DFT results

Within DFT-r2SCAN, filled skutterudite SrRu4Sb12 is found to have a real part of the dielectric constant at a wavelength of 633 nm of 27 and a dielectric loss factor ε″ at 633 nm wavelength of 15.
Ti2IrAl5 in C222 was studied in PET-OMat-S (machine-learned potential), where its lowest zone-center optical phonon frequency (negative if imaginary) equals 104.4 cm-1.
Within r2SCAN with spin–orbit coupling, Rb3K2TlF6 in C2/m is found to have a valence-band spin splitting of 0.00 meV, a linear spin-splitting coefficient for holes of 0.00 eV Å, a magnitude of the conduction-band spin splitting of 0.00 meV and a conduction-band spin-splitting coefficient α of 0.00 eV Å.
Within DFT-r2SCAN, AgIn4F12 in I4/mmm is found to have a real part of the dielectric constant at a wavelength of 633 nm of 0.32 and a dielectric loss factor ε″ at 633 nm wavelength of 0.22.
CuVO3F in P-1 was studied in r2SCAN+U, where its maximum spin moment within an atomic sphere equals 0.74 Bohr magnetons.
Within Boltzmann equation in r2SCAN, cubic scandium mononitride is found to have a Wigner coherence term as a fraction of the total lattice thermal conductivity at room temperature (r2SCAN, Boltzmann transport) of 0.46 %, a ratio of κL in the most conductive direction to that in the least conductive at room temperature (Boltzmann transport, r²SCAN) of 1.00, a r2SCAN BTE phonon thermal conductivity κph in the direction of poorest heat conduction at room temperature of 39.38 W/mK, a mean relative phonon linewidth at room temperature (BTE, r2SCAN) of 1.26 % and a Tr(κL)/3 (r2SCAN, T = 300 K) of 39.4 W/mK. Experiment gives ScN (Fm-3m) a thermal conductivity of 27.9 W/(m K) (cubic).
GdBCO (gadolinium barium copper oxide) was studied in DFT-r2SCAN, where its Fermi-level DOS projected onto Ba 5d orbitals (per eV per Ba atom) equals 0.015, its Fermi-level DOS projected onto Gd 5d orbitals (per eV per Gd atom) equals 0.009, its Fermi-level DOS projected onto Gd 4f orbitals (per eV per Gd atom) equals 0.010, its Fermi-level DOS projected onto Cu 3d orbitals (per eV per Cu atom) equals 0.32 and its Fermi-level DOS projected onto O 2p orbitals (per eV per O atom) equals 0.21.
Within r2SCAN+rVV10, Cs4AgI2Cl in P2/m is found to have an occupation n_3p per Cl atom of 5.8 and a centroid of the occupied Cl 3p PDOS (E_VBM = 0) of -2.89 eV.